{"compound": "La2Zn3Sn", "space_group": "Fmmm", "method": "r2SCAN", "unit-cell volume [Å³]": 1184, "number of formula units Z": 8, "volume per atom [Å³]": 24.67}
{"compound": "cubic LaAlO3", "space_group": "Pm-3m", "method": "CHGNet 0.3.0+D3(BJ) (machine-learned potential)", "unit-cell volume [Å³]": 54.14, "number of atoms in the cell": 5, "volume per atom [Å³]": 10.83}
{"compound": "HfN4U3", "space_group": "P2/c", "method": "r2SCAN", "unit-cell volume (16 atoms) [Å³]": 221.0, "volume per atom [Å³]": 13.81}
{"compound": "Pb3Se5TeZn3", "space_group": "P3m1", "method": "HSE06", "unit-cell volume (Z = 1) [Å³]": 376.5, "volume per atom [Å³]": 31.37}
{"compound": "Cu2HgSe2SiTe2", "space_group": "Ama2", "method": "PBEsol", "unit-cell volume [Å³]": 793.0, "number of formula units Z": 4}
{"compound": "C2Hf3O", "space_group": "C2/m", "method": "PBEsol", "unit-cell volume [Å³]": 289.7, "number of formula units Z": 4}
{"compound": "CrGdNiSi4Sm", "space_group": "Pmmn", "method": "r2SCAN", "unit-cell volume (Z = 2) [Å³]": 277.0}
{"compound": "Mn3SnB", "space_group": "Pm-3m", "method": "r2SCAN", "unit-cell volume (Z = 1) [Å³]": 72.45}